C4H8ErNO8 in P21
functional: r²SCAN+rVV10
modulus of rigidity: 19.2 GPa
Young's modulus (Y): 49.6 GPa
Poisson's coefficient ν: 0.29
crystal density: 2.96 g/cm^3
bulk modulus −V(∂P/∂V): 35.7 GPa
AU: 1.0

Bi6GaO12 in R-3
functional: HSE
calculated bandgap Eg for a single spin orientation: 3.80 eV

tetragonal CrPd₉Au₂ in No. 123, neutral helium at an interstitial site (Heᵢ), 24-atom supercell
functional: PBEsol+DMFT
remark: not the ground state
long-time d-shell moment in the paramagnet (maximum over sites): 4.032 μB
maximum equal-time d-shell moment: 4.168 μB

hexagonal LaSeF in No. 194
functional: r²SCAN
La 5d orbital occupancy per atom: 1.4
La 5d-band center vs. VBM (occupied states): -3.21 eV
La 4f orbital occupancy per atom: 0.2
La 4f-band center vs. VBM (occupied states): -2.31 eV
Se 4p orbital occupancy per atom: 4.7
Se 4p-band center vs. VBM (occupied states): -1.19 eV

orthorhombic Sr₂ZnO₃ in No. 62
functional: r²SCAN
atomic volume: 14.8 Å^3/atom

Pr2Ni12P7 in P-6
functional: r²SCAN
distance between the nearest nickel and phosphorus atoms: 2.13 Å
distance between the nearest praseodymium and phosphorus atoms: 2.93 Å

monoclinic Ba₇Ir₆O₁₉ in No. 12
functional: r²SCAN shifted to the HSE06 gap
calculated optical absorption onset relative to Eg: 0.02 eV
direct optical absorption onset E_onset at 10 μm⁻¹: 1.12 eV
photovoltaic efficiency limit of a 0.5 μm film from direct optical transitions: 32.4 %

orthorhombic LaPdAg in No. 62
functional: r²SCAN
L* (CIELAB colour): 73
CIELAB red-green coordinate a*: 0.00
b* (CIELAB color): 4
C*ab: 5

monoclinic BaGaWO₅ in No. 15
functional: r²SCAN+U shifted to the HSE06 gap
calculated optical absorption onset relative to Eg: 0.33 eV
direct optical absorption onset E_onset at 10 μm⁻¹: 1.54 eV
photovoltaic efficiency limit of a 0.5 μm film from direct optical transitions: 21.7 %

MgCd2Zn4O7 in Cm, -0.5% biaxial strain in the (001) plane
functional: PBE0
atomic volume: 10.6 Å^3/atom

orthorhombic Pd₃PtAs₂ in No. 36
functional: HSE
calculated Eg: 0.00 eV

hexagonal ordered Na₀.₅Li₀.₅O in No. 194
functional: r²SCAN
incompressibility: 69 GPa

cubic Ag₃NbS₄ in No. 215, phosphorus dopant on a sulfur site (P_S)
functional: r²SCAN+rVV10 with HSE06 band edges
E_ZPL (electron capture, initial charge 0): 1.54 eV
lattice relaxation energy for electron capture by the 0 charge state: 0.07 eV
PL peak position for radiative electron capture by the 0 charge state: 1.48 eV
emission FWHM at 300 K for electron capture in charge state 0: 0.14 eV

AgAlSeS in Cc, S vacancy
functional: HSE
ε(0/+2) − Ev: 0.90 eV
Ec − ε(0/+2): 1.78 eV
ε(-1/0) − Ev: 2.34 eV
Ec − ε(-1/0): 0.34 eV

tetragonal Nb₅W₄Cr in No. 123
functional: r²SCAN
atomic volume: 16.4 Å^3/atom

orthorhombic PbVS₃ in No. 36, magnetic moments reversed on every other (100) plane
functional: HSE
maximum local spin moment: 1.099 μB